Mg2GaSn3 (P4/mmm) by r²SCAN -> average Bader volume per Mg atom 7.9 Å3, average Bader volume per Ga atom 21.4 Å3, average Bader volume per Sn atom 34.4 Å3
monoclinic Fe2Ni2Pd3 (C2/m) by r²SCAN -> average Bader volume per Fe atom 10.6 Å3, average Bader volume per Ni atom 11.4 Å3, average Bader volume per Pd atom 15.8 Å3